NaLiSiAs$_2$ [No. 12] was studied in DFT-r2SCAN, where its hole mass (along b) equals 0.25 m_e and its hole mass (along a) equals 1.2 m_e. Within RPBE, the (010) surface of ScCo2RuB2 [Cmmm] is found to have an adsorption energy of whole N2 in RPBE of -1.18 eV. Zr$_7$Pt$_3$ [No. 186] was studied in DFT-r2SCAN, where its states at Fermi level with spin-orbit coupling equals 0.98 per eV per atom and its cohesive energy with spin-orbit coupling equals 6.20 eV/atom. Au$_2$InTe$_3$ [No. 9] was studied in r²SCAN+rVV10, where its states at the Fermi level per eV per atom of its element (Au 5d) equals 0.26, its states at the Fermi level per eV per atom of its element (In 5s) equals 0.017, its states at the Fermi level per eV per atom of its element (In 5p) equals 0.067, its states at the Fermi level per eV per atom of its element (Te 5s) equals 0.009 and its states at the Fermi level per eV per atom of its element (Te 5p) equals 0.50. Within DFT-r2SCAN, IrCuGa4 [I41/amd] is found to have a unscreened plasma energy of free electrons of 6.22 eV, a least unscreened plasma energy over polarisations of 5.83 eV, a lowest plasmon of 15.03 eV, a plasmonic quality −ε1/ε2 at 633 nm of 1.3, a sunlight absorbed by an opaque piece of 27 % and a daylight through a 10 nm film of 37 %. Within DFT-r2SCAN, La$_2$PdPt$_2$ [No. 71] is found to have a permittivity at 633 nm (ε1) of 2.5 and a permittivity at 633 nm (ε2) of 14. $\mathrm{F_{i}}$ in lithium hexafluoroarsenate [No. 148] was studied in DFT-HSE06, where its transition level above valence band (+1/0) equals 1.21 eV, its transition level below conduction band (+1/0) equals 7.17 eV, its transition level above valence band (0/-1) equals 4.82 eV and its transition level below conduction band (0/-1) equals 3.55 eV. AgIn$_4$AlSe$_8$ [No. 111] was studied in r²SCAN+rVV10 shifted to the HSE06 gap, where its theoretical onset above band gap equals 0.17 eV, its onset of direct absorption at 10 per μm equals 2.95 eV, its direct absorption at 589 nm equals 4.1 per μm and its efficiency of an ideal solar cell 0.5 μm thick by direct absorption equals 26.2 %.